PBEsol gives the Ni-Al compound NiAl3 in #187 a theoretical density of 4.088 g/cm^3, a mean nearest-neighbour (NN) spacing of 2.536 Å, a cell parameter a of 2.809 Å, a length of lattice vector c of 8.301 Å and an average distance from the Al site to its 12 nearest neighbors of 2.756 Å. Measurements on NiAl3 (Pnma) find a density of 4 g/cm³.

r2SCAN gives V5IrSi2 (vanadium iridium silicide) in #47 a theoretical density of 8.16 g/cm^3, a decomposition energy ΔE_d (compound minus competing phases) of 38 meV atom⁻¹, an energy of cohesion of 5.59 eV atom⁻¹ and a DOS at the Fermi level of 0.64 per eV per atom.